Sc3Ti5N8 in R-3m by r2SCAN meta-GGA -> calculated electronic band gap 0.00 eV
GaSbAs (88.9% As) in F-43m, randomly mixed alloy by HSE06 hybrid DFT -> calculated electronic band gap 1.27 eV
Ca3Bi2O in Cmcm by HSE06 hybrid DFT -> calculated electronic band gap 0.00 eV
KMg4Bi3 in P4/mmm by AM05 -> calculated electronic band gap 0.38 eV
Y3Pd2 in P4/mbm, (100) surface, 3.8 Å film by HISS -> calculated electronic band gap 0.00 eV
AuCd-type MoPt, -0.8% biaxial strain in the (010) plane by DFT-LDA -> calculated electronic band gap 0.00 eV
Cs2KMgInSn3 in P212121 by HSE06 hybrid DFT -> calculated electronic band gap 1.22 eV
NiSbO2 in C2221, no spin by HSE06 hybrid DFT -> calculated electronic band gap 0.00 eV
RhCu2Al4 in I4/mmm by PBEsol+DMFT -> calculated electronic band gap 0.00 eV
VZnCd2In3 in C2/m by HSE12 -> calculated electronic band gap 0.00 eV
LuScCu2O4 in P-3m1 by HISS+SOC -> calculated electronic band gap 4.40 eV
MgLuNO in Pmma by DD-r2SCANH -> calculated electronic band gap 3.27 eV
Ga3Se2S in P3m1, at 2 GPa by HSE06+D3 -> calculated electronic band gap 1.78 eV
alpha-Sr3(PO4)2 by HSE06 hybrid DFT -> calculated electronic band gap 7.44 eV
MgGaAlO4 in P4122 by r2SCAN meta-GGA -> calculated electronic band gap 4.85 eV
Cu2BeGeTe4 in I-4 by HSE06 hybrid DFT -> calculated electronic band gap 0.67 eV